Calculated properties

| formula | symmetry | method | result |
|---|---|---|---|
| RbY2TlSe4 | P-6m2 | r2SCAN meta-GGA | electron effective mass 0.72 electron masses |
| Tl2FeTiO6 | R3 | r²SCAN+U | sizes of spin moments (with spin-orbit coupling, Fe) 3.98 μB |